formula; space group; method; result
ordered HfS₁.₇₅Te₀.₂₅; Pm; r2SCAN+D3(BJ); "volume of the conventional unit cell 283.8 Å³; number of atoms in the cell 12; volume per atom 23.65 Å³"
Ta₄CoAl₇; Imm2; PBE; "volume of the conventional unit cell 378.5 Å³; number of atoms in the cell 24"
Au₃AgIn₅; I-4m2; PBEsol; volume of the conventional unit cell (Z = 2) 407.0 Å³
AgCu2Al; P4/mmm; LDA; "volume of the conventional unit cell 52.18 Å³; number of formula units Z 1"
In₂GaPAs₂; I-4m2; LDA; "volume of the conventional unit cell 298.4 Å³; number of atoms in the cell 12"
lorándite TlAsS₂; -; PBEsol; "volume of the conventional unit cell 798.4 Å³; number of atoms in the cell 32"
Ni3GeS4O; P-6m2; CHGNet 0.3.0 (machine-learned potential); volume of the conventional unit cell (9 atoms) 138.4 Å³
orthorhombic cobalt monophosphide; -; r2SCAN; "volume of the conventional unit cell 90.48 Å³; number of formula units Z 4; volume per atom 11.31 Å³"
ScNaNb₂O₇; C2; PET-OMat-S (machine-learned potential); "volume of the conventional unit cell 333.8 Å³; number of formula units Z 2"
LaLuGa₂O₆; Ibca; r2SCAN; "volume of the conventional unit cell 2046 Å³; number of atoms in the cell 160"
W₂CuAl₅; P-4m2; r2SCAN; volume of the conventional unit cell (8 atoms) 114.8 Å³
GeSnSe4; Imma; PBE; "volume of the conventional unit cell 624.8 Å³; number of formula units Z 4"